Simulation summary

| formula | space group | system | functional | remark | result |
|---|---|---|---|---|---|
| LaCu2Ga2 intermetallic | No. 129 | - | HSE06 | - | energy of formation -0.48 eV per atom |
| R-3m PtCoO2(01-12) on C2/m TaAs2(100) | - | - | r²SCAN+rVV10 | - | work of separation 2.44 J/m²; shortest distance across 1.99 Å; contact potential -0.04 eV |
| Sr2GeSe2S2 | No. 40 | conduction-band electrons | r²SCAN+SOC | - | Seebeck coefficient at 600 K (doping 1e+18 per cm³) -507 μV/K; Seebeck coefficient at 600 K (doping 1e+19 per cm³) -311 μV/K; Seebeck coefficient at 600 K (doping 1e+20 per cm³) -135 μV/K |
| Mg2LaZn2 intermetallic | No. 139 | (110)-plane biaxial strain: -1% | r²SCAN | - | calculated band gap 0.00 eV |
| Na2PbTeSe | No. 63 | - | r²SCAN+rVV10 | - | calculated least direct gap with spin-orbit coupling 0.79 eV |
| copper magnesium tin selenide (Cu2MgSnSe4) | No. 111 | holes | r²SCAN+SOC | The undoped crystal's own electrons and holes change the coefficient by 10 μV/K or more up to 10²⁰ per cm³ at 300 K, up to 10²¹ at 600 K and up to 10²¹ at 900 K, and the second set's often at heavier doping and lower temperature too. Those values, of which some even have their sign reversed, hang on the overlap, and on giving electrons and holes the same relaxation time. r2SCAN can close a real gap. HSE06 gives these bands a gap of 0.40 eV | Seebeck coefficient at 300 K (doping 1e+18 per cm³) 8 μV/K; Seebeck coefficient at 300 K (doping 1e+19 per cm³) 16 μV/K; Seebeck coefficient at 300 K (doping 1e+20 per cm³) 67 μV/K; Seebeck coefficient at 300 K (doping 1e+21 per cm³) 70 μV/K |
| wurtzite GaN | No. 186 | Ca–C complex (Ca_Ga–C_Ga) | HSE06 | shallow levels aren't counted | highest stable charge 1 e; lowest stable charge 0 e |
| TaS2–single-layer SnSe interface | - | - | r²SCAN+rVV10 | - | unrelaxed work of separation 0.441 J/m²; spacing 3.06 Å; work function of the contact 6.11 eV; change of vacuum level on adding the sheet -1.20 eV |
| Sc3MnRh4 intermetallic | No. 123 | - | r²SCAN | - | site moments (Mn) 4.07 μB |
| beryllium mercury sulfide (BeHg3S4) | No. 160 | - | GW (G₀W₀@HSE06) | - | calculated smallest direct gap 1.093 eV |
| Hf2TiNiPd3As4 | No. 6 | - | r²SCAN | - | quadrupole coupling size (Ni) 7.60 MHz; highest NQR line (Ni) 4.02 MHz |
| strontium calcium oxide (Sr3CaO4) | No. 221 | - | r²SCAN shifted to the HSE06 gap | - | refractive index at long wavelengths 1.82; electronic permittivity 3.33; refractive index at 589 nm 1.86; Abbe number 37; onset of direct absorption at 1 per μm 4.95 eV; calculated onset above band gap 0.08 eV |
| RaLa2Cr2TiO9 | No. 65 | - | r²SCAN+U | - | electron density of states mass 10 m_e; effective density of conduction states at 300 K 8.4e+20 per cm³; distance to the next conduction band of its spin 0.14 eV; hole mass 4.5 m_e; hole density of states mass 5.3 m_e; effective density of valence states at 300 K 3.1e+20 per cm³ |
| LaPd4Bi intermetallic | No. 216 | - | r²SCAN | - | states at the Fermi level per eV per atom of its element (La 5d) 0.73; states at the Fermi level per eV per atom of its element (La 4f) 0.17; states at the Fermi level per eV per atom of its element (Pd 4d) 1.00; states at the Fermi level per eV per atom of its element (Bi 6s) 0.039; states at the Fermi level per eV per atom of its element (Bi 6p) 1.69 |
| monoclinic LaTaO4(001) covered by tetragonal CuInS2(110), coincidence cell 2 | - | - | r²SCAN+rVV10 with HSE06 band edges | - | valence offset (film less substrate) 2.73 eV; conduction offset (film less substrate) -1.08 eV |
| gallium scandium aluminum nitride (GaSc3AlN5) | No. 1 | - | GGA-PBEsol | - | mean electronic relative permittivity 6.364; long-wavelength refractive index (mean over directions) 2.523 |
| Nb4Mn6CoSi | P-3m1 | - | GGA-PBEsol | - | density 8.59 g/cm³; energy above competing phases 13 meV/atom; states at Fermi level 1.13 per eV per atom |
| Rh2Au2Zn3 intermetallic | No. 166 | - | r²SCAN | - | field gradient Vzz (Rh) -1.20 ×10²¹ V/m²; field gradient's asymmetry (Rh) 0.00 |
| CrCoRu2 | P4/mmm | - | r²SCAN | - | reflectance (450 nm) 66 %; reflectance (550 nm) 66 %; reflectance (633 nm) 65 %; reflectance (650 nm) 65 % |
| stannite Cu2HgGeS4 | No. 121 | +1% uniaxial deformation along [100] | r²SCAN+D3(BJ)+SOC | - | energy relative to the unstrained cell 0.309 meV/atom; uniaxial stress, positive in tension 0.512 GPa |
| Au3Sn2Bi2 intermetallic | No. 12 | - | r²SCAN+rVV10 | - | states at the Fermi level per eV per atom of its element (Au 5d) 0.089; states at the Fermi level per eV per atom of its element (Sn 5s) 0.064; states at the Fermi level per eV per atom of its element (Sn 5p) 0.42; states at the Fermi level per eV per atom of its element (Bi 6s) 0.024; states at the Fermi level per eV per atom of its element (Bi 6p) 0.57 |
| lanthanum gold selenide (LaAuSe2) | No. 57 | - | HSE06 | - | calculated band gap 1.83 eV |
| FrKSnO3 | C2/c | - | r²SCAN shifted to the HSE06 gap | - | refractive index at long wavelengths 1.79; electronic permittivity 3.22; refractive index at 589 nm 1.83; birefringence at long wavelengths 0.053; birefringence at 589 nm 0.059; Abbe number 31 |
| lutetium chromium aluminum oxide (LuCr2AlO6) | No. 146 | constrained to the ScCr2AlO6 lattice | r²SCAN+rVV10 | - | calculated band gap 2.45 eV |